Simulation summary

## Nb2WCN2 (P3m1)
DFT (r2SCAN) results
lowest Γ-point phonon frequency excluding acoustic modes (imaginary reported as negative): 152.8 cm-1

## hexagonal cadmium telluride, pressurized to 4.5 GPa
DFT (PBEsol) results
lowest Γ-point phonon frequency excluding acoustic modes (imaginary reported as negative): 15.88 cm-1

## AlCuCoTa (P4mm)
DFT (PBEsol) results
lowest Γ-point phonon frequency excluding acoustic modes (imaginary reported as negative): 136.3 cm-1
basal-plane resistivity due to electron-phonon scattering at room temperature: 21.97 μΩ·cm
e-ph resistivity at room temperature (I ∥ c): 36.32 μΩ·cm
electron-phonon coupling strength λ: 0.459
electron mean free path (EMFP) at room temperature: 6.840 nm

## ZnSiO3 (R32)
MACE-MPA-0 (machine-learned potential) results
lowest Γ-point phonon frequency excluding acoustic modes (imaginary reported as negative): 72.48 cm-1